Computed values

Q: What does HSE give for the lithium-sulfur pair (Li_i–S_O) in m-HfO2 (remark: some electrons of S_O–Li_i(-1) may be the host's own; some electrons of Li_i(-1) may be the host's own; a level of S_O–Li_i may be missing)?
A: The binding energy Eb (EF at the CBM, energy cost of separating the pair) is 0.31 eV.